Calculated properties

1. mullite-type Bi2Fe4O9: r2SCAN+rVV10 cell volume V (30 atoms) 399.9 Å³, volume per atom 13.33 Å³
2. GaAl4SbAs4 (space group Imm2): PBEsol cell volume V 480.3 Å³, number of atoms in the cell 20